With DFT (r2SCAN), we obtain for Nb3ZrO (P4/nmm) a magnetic moment per formula unit of 0.00 μB.